Simulation summary

RbIn2BiI6 in R3; HISS; incompressibility 10 GPa